SnSi3 (space group P3m1, #156) | DFT-r2SCAN | volume of the unit cell 93.83 Å³ | number of formula units Z 1
Al2PBi (space group I-42d, #122) | DFT-PBEsol | volume of the conventional unit cell 406.4 Å³ | number of formula units Z 4
LaCuZrN2 (space group P2_1/m, #11) | DFT-r2SCAN | volume of the conventional unit cell 429.0 Å³ | number of atoms in the cell 30
LiTi4N4 (space group I4/m) | DFT-r2SCAN | conventional cell volume (18 atoms) 189.4 Å³ | volume per atom 10.52 Å³